DFT results

When Nb₃Mn₂Co₇ in R3̄m is calculated with DFT (r2SCAN), the magnetic moment is 14.86 μB per formula unit.

We ran hybrid DFT (HSE06) on Li2CuP in P63/mmc and found that its magnetic moment is 0.00 μB per formula unit.

We ran DFT (PBEsol) on La2CrGa6 in Fm-3m (remark: not the ground state) and found that its magnetic moment is 1.58 μB per formula unit.

We ran AM05 on Cs₂IrClBr₅ in I4mm (remark: another spin order may be lower) and found that its magnetic moment is 1.07 μB per formula unit.

We ran DFT (PBEsol) on Mo₃N₄ in Pnnm and found that its magnetic moment is 0.00 μB per formula unit.

When SrBiO2I in Cmcm is calculated with rev-vdW-DF2, the magnetic moment is 0.00 μB per formula unit.

We ran DFT (r2SCAN) on Ti3W in P4/mmm and found that its magnetic moment is 0.00 μB per formula unit.

We ran DFT (r2SCAN) on Sr₄CuO₅ in P2₁/m and found that its magnetic moment is 0.00 μB per formula unit.

We ran r2SCAN+rVV10 on TiIn₇Ga₈Sb₁₆ in I4̄2m (remark: the magnetic order is undecided) and found that its magnetic moment is 1.00 μB per formula unit.

We ran r2SCAN+rVV10 on CoFe in R3̄m and found that its magnetic moment is 4.59 μB per formula unit.

We ran DFT (r2SCAN) on Co₄RhPt in Cmcm and found that its magnetic moment is 9.40 μB per formula unit.

When NiRhH2 in P4/nmm is calculated with DFT (r2SCAN), the magnetic moment is 0.57 μB per formula unit.

When La₂RuSn in Pnma is calculated with DFT (r2SCAN), the magnetic moment is 0.00 μB per formula unit.

We ran DFT (r2SCAN) on Ni₂Be₃Ge in P3̄m1 and found that its magnetic moment is 0.00 μB per formula unit.

When Rh₃ZnGeTe in P4/nmm is calculated with DFT (r2SCAN), the magnetic moment is 0.00 μB per formula unit.

We ran DFT (r2SCAN) on RbMn₂VO₇ in P2/c (remark: another spin order may be lower) and found that its magnetic moment is 6.00 μB per formula unit.

We ran DFT (r2SCAN) on Pt₂CoAl in P4/mmm (remark: other calculations of this phase find no net moment) and found that its magnetic moment is 2.10 μB per formula unit.

When Ti₃IrCo₂ in P4/mmm is calculated with PBEsol+SOC, the magnetic moment is 1.33 μB per formula unit.

When CuSeO₃ in P2₁/m is calculated with r2SCAN+rVV10, the magnetic moment is 0.00 μB per formula unit.

When Ti6CoNi in I4/mmm is calculated with DFT (r2SCAN), the magnetic moment is 0.00 μB per formula unit.

We ran DFT (PBEsol) on Li₂Be₄Al₂B₃ in I4/mmm and found that its magnetic moment is 0.00 μB per formula unit.

When MnHfN₂ in I4₁/amd is calculated with r2SCAN+U, the magnetic moment is 0.00 μB per formula unit.

We ran DFT (r2SCAN) on Sc₃Ir₂Cu in Cmmm and found that its magnetic moment is 0.00 μB per formula unit.

We ran DFT (r2SCAN) on Co₃Pt₄Ni in I4/mmm and found that its magnetic moment is 8.66 μB per formula unit.

When LiAl(OH)₄ in P2₁ is calculated with r2SCAN+rVV10, the magnetic moment is 0.00 μB per formula unit.

We ran WC on MnFePdNi9 in P4mm (remark: another spin order may be lower) and found that its magnetic moment is 11.82 μB per formula unit.

When PdAlO₂ in R3̄m is calculated with DFT (r2SCAN), the magnetic moment is 0.00 μB per formula unit.

When GdFe3Si2 in P6/mmm is calculated with DFT (r2SCAN), the magnetic moment is 0.00 μB per formula unit.

We ran hybrid DFT (HSE06) on Ca₂ThGeMo₂O₁₂ in I4₁/a and found that its magnetic moment is 0.00 μB per formula unit.

When Co₄GeSi₃ in Pm is calculated with revPBE (remark: another spin order may be lower), the magnetic moment is 1.43 μB per formula unit.

We ran r2SCAN+U on Li₃Cr₃SiO₈ in R3̄m and found that its magnetic moment is 0.00 μB per formula unit.

When ScVZn₂ in P4/mmm is calculated with DFT (PBEsol) (remark: another spin order may be lower), the magnetic moment is 1.56 μB per formula unit.